Computed values

PBEsol+DMFT at 600 K gives PbNiO(BO3) (space group Pnma) (double counting: following, bands: pbesol, kelvin: 600) a magnetic-ion contribution to the states at the poorer edge of that gap of 39 %.